Calculated properties

We ran r²SCAN+rVV10 on MoN(11$\bar{2}$0) covered by Sb(0001) and found that its work of separation is 1.44 J/m², its shortest distance across is 2.76 Å and its contact potential is 0.0711 eV.
We ran r²SCAN+rVV10 on CuInSe$_2$(110) covered by K$_2$PdCl$_4$(001), lattice match 2 and found that its work of separation is 0.347 J/m², its shortest distance across is 2.64 Å and its interface dipole is -1.80 eV.
We ran r²SCAN+rVV10 on P63/mmc Ru(10-11) on 4H SiC(11-20) (remark: this method failed a lab check: work of separation) and found that its work of separation is 4.33 J/m².
We ran r²SCAN+rVV10 on YScO$_3$(001) covered by AlAs(110) and found that its work of separation is 2.03 J/m², its shortest distance across is 1.83 Å and its interface dipole is 1.72 eV.